Ba2YAlO5 in P21/c
functional: DFT-r2SCAN
formation energy from the elements: -3.4 eV atom⁻¹

Al4P2AsSb in P-4m2
functional: DFT-r2SCAN
formation energy from the elements: -0.6 eV atom⁻¹

BaPdZnSb2 in P4/nmm
functional: r2SCAN+rVV10
formation energy from the elements: -0.8 eV atom⁻¹

FeNiPd6 in P4/mmm
functional: DFT-r2SCAN
formation energy from the elements: -0.1 eV atom⁻¹